First-principles data

Formula  Space group  Functional  Remark  E_f [eV/atom]
AgCu2Al  P4/mmm  HSE06  doubtful: it includes the strain energy of another functional's geometry  -0.08